{"formula": "film of cubic NdCd(110) on tetragonal SrCu2O2(100)", "xc": "r2SCAN+rVV10", "shortest interfacial contact distance [Å]": 2.28, "interface dipole [eV]": 1.15}
{"formula": "film of cubic CaS(100) on cubic Si(100)", "xc": "r2SCAN+rVV10", "shortest interfacial contact distance [Å]": 2.34, "interface dipole [eV]": -2.22}